Q: What does SCAN give for Ni3ZnN [Pm-3m]?
A: The volume of the conventional unit cell is 51.16 Å³ and the number of atoms in the cell is 5.